DFT results

OFR2 run on Ca2RhAlO6 (#12) finished: density of states within about 0.2 eV of the Fermi energy = 0.447 states/eV per atom, spin polarization ratio near the Fermi energy = -35.65 %, highest spin magnetic moment among all atomic sites = 0.870 μB
DFT-r2SCAN run on V2MnSn5Si (#5), under biaxial strain of +3.6% in the (001) plane finished: density of states within about 0.2 eV of the Fermi energy = 0.616 states/eV per atom, spin polarization ratio near the Fermi energy = 10.96 %, highest spin magnetic moment among all atomic sites = 3.655 μB, E(ε) − E(0) = 3.998 meV per atom, average in-plane normal stress (+ tensile, − compressive) = 0.980 GPa
SOGGA run on Cu3SbS4 (P-43m), -2% biaxial strain in the (110) plane finished: density of states within about 0.2 eV of the Fermi energy = 0.210 states/eV per atom
DFT (LDA) run on ZrCo2P2 (#139), (100) surface plane, 7.3 Å thick film finished: density of states within about 0.2 eV of the Fermi energy = 0.795 states/eV per atom, highest spin magnetic moment among all atomic sites = 0.001 μB
DFT (LDA) run on In2SnPb (#119), +2% strain applied along the [010] axis finished: density of states within about 0.2 eV of the Fermi energy = 0.503 states/eV per atom, uniaxial normal stress (compression negative) = 0.281 GPa
BEEF-vdW run on ZrTa2N (#129), (100) surface plane, 8.2 Å thick film finished: density of states within about 0.2 eV of the Fermi energy = 0.811 states/eV per atom
HISS run on YLaPdCu (#216), with the lattice vectors of YScPdCu finished: density of states within about 0.2 eV of the Fermi energy = 0.558 states/eV per atom, average v_F = 5.212 10⁵ m/s
DFT-PBEsol run on Fe3Mn2Ni5 (P3m1) (remark: doubtful) finished: density of states within about 0.2 eV of the Fermi energy = 1.276 states/eV per atom, spin polarization ratio near the Fermi energy = -25.53 %, highest spin magnetic moment among all atomic sites = 2.351 μB
DFT-r2SCAN run on Sr2IrRhZn4 (#38), [001], [100] shear strain component = +1.12% finished: density of states within about 0.2 eV of the Fermi energy = 0.482 states/eV per atom, E(ε) − E(0) = 0.131 meV per atom, shear component of the stress tensor = 0.177 GPa
DFT-r2SCAN run on CaYIr4 (#216) finished: density of states within about 0.2 eV of the Fermi energy = 0.858 states/eV per atom, G_Hill = 76.59 GPa, Hill Young's modulus E_H = 203.6 GPa, single-crystal elastic constant C11 = 279.0 GPa, single-crystal elastic constant C12 = 158.1 GPa, single-crystal elastic constant C44 = 89.71 GPa
vdW-DF-C09 run on TiVGe (#139) finished: density of states within about 0.2 eV of the Fermi energy = 0.575 states/eV per atom
DFT-r2SCAN run on CrPt5, (010) film, about 12 Å thick, with Ni for the outermost Pt finished: density of states within about 0.2 eV of the Fermi energy = 1.120 states/eV per atom, spin polarization ratio near the Fermi energy = 5.48 %, highest spin magnetic moment among all atomic sites = 3.106 μB
DFT (LDA) run on VF3Cl (#221) (remark: doubtful: the run may have ended in a false, metastable or unconverged electronic or spin state) finished: density of states within about 0.2 eV of the Fermi energy = 1.036 states/eV per atom, spin polarization ratio near the Fermi energy = 96.90 %
DFT-PBEsol run on Zr2Fe2Al (Immm), -1.5% uniaxial strain along [100] finished: density of states within about 0.2 eV of the Fermi energy = 0.764 states/eV per atom, E(ε) − E(0) = 1.406 meV per atom, uniaxial normal stress (compression negative) = -1.881 GPa
DFT-PBEsol run on SrLaPt2As2 (P-3m1) finished: density of states within about 0.2 eV of the Fermi energy = 0.316 states/eV per atom, G_Hill = 40.28 GPa, Hill Young's modulus E_H = 105.6 GPa, single-crystal elastic constant C11 = 193.5 GPa, single-crystal elastic constant C12 = 114.2 GPa, single-crystal elastic constant C13 = 43.28 GPa
DFT-r2SCAN run on Sr2CaAl (#99) finished: density of states within about 0.2 eV of the Fermi energy = 0.860 states/eV per atom, average v_F = 3.986 10⁵ m/s, polarization-averaged intraband plasma energy = 3.598 eV, free-carrier plasma energy in the ab plane = 3.421 eV, unscreened plasma frequency along c = 3.926 eV, ρ × λ (directional average) = 18.57 10⁻¹⁶ Ω m²
MS-PBEl run on In2Au3As5 (R3m), on the lattice of In2Au3Sb5 finished: density of states within about 0.2 eV of the Fermi energy = 0.653 states/eV per atom
rev-vdW-DF2 run on Ta2GaSe2 (#166), under biaxial strain of -1.5% in the (0001) plane finished: density of states within about 0.2 eV of the Fermi energy = 0.461 states/eV per atom, E(ε) − E(0) = 5.128 meV per atom, average in-plane normal stress (+ tensile, − compressive) = -2.749 GPa
rev-vdW-DF2 run on Nb3Pd (Pm-3n), on the lattice of V3Pd finished: density of states within about 0.2 eV of the Fermi energy = 0.934 states/eV per atom
HISS run on Zr2PdH2 (#139) (remark: doubtful: it relaxed to a cell whose proportions differ from the given one's by over 8%) finished: density of states within about 0.2 eV of the Fermi energy = 0.425 states/eV per atom
HSE03 run on Ba2SrReO6 (C2/m) finished: density of states within about 0.2 eV of the Fermi energy = 0.494 states/eV per atom
DFT-PBEsol run on Sn3Si2C3 (#42) (remark: doubtful: it relaxed to a cell whose proportions differ from the given one's by over 8%) finished: density of states within about 0.2 eV of the Fermi energy = 0.549 states/eV per atom
TPSS run on Ti2ZrVGe2 (#115) finished: density of states within about 0.2 eV of the Fermi energy = 0.902 states/eV per atom
DFT-r2SCAN run on TaPt2 (#63), [001], [100] shear strain component = +3% finished: density of states within about 0.2 eV of the Fermi energy = 0.356 states/eV per atom, E(ε) − E(0) = 4.367 meV per atom, shear component of the stress tensor = 2.963 GPa
AM05 run on NbMo3 (#71) finished: density of states within about 0.2 eV of the Fermi energy = 0.508 states/eV per atom, average v_F = 7.465 10⁵ m/s
DFT-HSE06 run on MoWCo4Ni2 (#65), under biaxial strain of -1.2% in the (010) plane finished: density of states within about 0.2 eV of the Fermi energy = 0.513 states/eV per atom, E(ε) − E(0) = 4.202 meV per atom, average in-plane normal stress (+ tensile, − compressive) = -4.828 GPa
DFT-PBEsol run on BaMg2Au (Cmcm) (remark: doubtful) finished: density of states within about 0.2 eV of the Fermi energy = 0.529 states/eV per atom
rev-vdW-DF2+U run on BaInAlGe2 (#156) finished: density of states within about 0.2 eV of the Fermi energy = 0.128 states/eV per atom
DFT-r2SCAN run on GaGe (#216) finished: density of states within about 0.2 eV of the Fermi energy = 0.565 states/eV per atom, average v_F = 7.917 10⁵ m/s, single-crystal elastic constant C11 = 56.97 GPa, single-crystal elastic constant C12 = 59.45 GPa, single-crystal elastic constant C44 = 4.07 GPa
DFT (LDA) run on CrFe2Pd2 (#139), at a pressure of 1.5 GPa (remark: doubtful: the result may owe much to the strain of another method's geometry) finished: density of states within about 0.2 eV of the Fermi energy = 1.172 states/eV per atom, spin polarization ratio near the Fermi energy = -14.99 %, highest spin magnetic moment among all atomic sites = 2.335 μB
SCAN run on LaIn2Al (#123) finished: density of states within about 0.2 eV of the Fermi energy = 0.478 states/eV per atom
DFT-PBEsol run on NiV2S4 (#12), (010) surface plane, 6.3 Å thick film finished: density of states within about 0.2 eV of the Fermi energy = 0.759 states/eV per atom